Simulation summary

With r2SCAN+rVV10, we obtain for the La-Th compound La₃Th [#223] a total magnetic moment per formula unit of 0.00 μB.

Calculations on BaGaBi2 [Cmcm] with r2SCAN+rVV10 yield a M_tot of 0.00 μB per formula unit.

With r2SCAN, we obtain for the magnesium titanium oxide MgTi₂O₃ [#166] a total spin moment of 0.00 μB/formula unit.

Calculations on SmCuSn [P63/mmc] with r2SCAN (remark: 4f moments left out) yield a net moment of 0.00 μB/formula unit.

Calculations on the U-Co-Ni-Pb compound UCo₂Ni₂Pb [#44] with PBEsol yield a total magnetic moment per formula unit of 0.11 μB.

With r2SCAN+rVV10, we obtain for Be₂SiTe₄ [#82] a magnetic moment per formula unit of 0.00 μB.

With r2SCAN, we obtain for YZrN2 [Fd-3m] a magnetic moment of 0.00 μB per formula unit.

With HSE06, we obtain for the tungsten oxide WO₃ [#168] a total magnetic moment of 0.00 μB per formula unit.

With HSE06+D3, we obtain for AlS [P63/mmc] a net magnetic moment of 0.00 μB/formula unit.

Calculations on NbIrSi [F-43m] with r2SCAN yield a magnetic moment of 0.00 μB/formula unit.

With r2SCAN, we obtain for cubic SnTe a magnetic moment of 0.00 μB per formula unit.

Calculations on LaYMg2 [P4/mmm] with r2SCAN yield a total spin moment of 0.02 μB/formula unit.

Calculations on MgAl₂SiO₆ [#12] with r2SCAN yield a total spin moment of 0.00 μB/formula unit.

With AM05, we obtain for PbCaFeNbO₆ [#216] (remark: not the ground state) a total magnetic moment per formula unit of 4.81 μB.

Calculations on the copper gallium oxide CuGa₅O₈ [#216] with r2SCANh yield a magnetic moment per formula unit of 0.00 μB.

With EV93, we obtain for C₁₄H₂₀CuF₁₂N₂O₂ [#13] (remark: another spin order may be lower) a total magnetic moment per formula unit of 1.00 μB.

Calculations on cubic CaHfF₆ with r2SCAN0 yield a net moment per formula unit of 0.00 μB.

With r2SCAN, we obtain for CsCu3S2 [P-3m1] a magnetic moment per formula unit of 0.00 μB.

Calculations on the Th-U-Be compound ThUBe₂₆ [#209] with r2SCAN yield a magnetic moment of 2.65 μB/formula unit.

Calculations on Y2CuO4 [Cmce] with r2SCAN yield a magnetic moment per formula unit of 0.00 μB.

With r2SCAN+rVV10, we obtain for SOF₄ [#44] a total magnetic moment per formula unit of 0.00 μB.

Calculations on the sodium iridium nitride Na₂IrN [#63] with r2SCANh yield a total spin moment of 0.00 μB/formula unit.

With r2SCAN+rVV10, we obtain for La₃AsBr₃ [#221] (remark: the magnetic order is undecided) a magnetic moment of 0.00 μB per formula unit.

Calculations on the barium uranium manganese sulfide Ba₂UMnS₆ [#225] with SOGGA (remark: another spin order may be lower) yield a magnetic moment of 5.0 μB/formula unit.

Calculations on L10 FeNi with PBEsol yield a net moment per formula unit of 3.14 μB.

Calculations on MnIrCoNi5 [Pmmm] with PBE (remark: another spin order may be lower) yield a total magnetic moment per formula unit of 8.51 μB.

Calculations on Cu4Hg8PtGa3S16 [I-4] with r2SCAN yield a M_tot of 0.00 μB per formula unit.

With r2SCAN, we obtain for the Co-Pt-Cu compound Co₅Pt₂Cu [#156] (remark: another spin order may be lower) a M_tot of 9.61 μB per formula unit.

Calculations on the magnesium indium oxide MgInO₂ [#143] with r2SCAN yield a total magnetization per formula unit of 0.00 Bohr magnetons.

With r2SCAN, we obtain for the lutetium zinc oxide Lu₂Zn₂O₅ [#62] a net moment of 0.00 μB/formula unit.

With r2SCAN+rVV10, we obtain for NpS₂Br₂ [#12] a total spin moment per formula unit of 0.00 μB.

Calculations on the gallium tin oxide Ga₄SnO₈ [#12] with r2SCANh yield a magnetic moment of 0.00 μB/formula unit.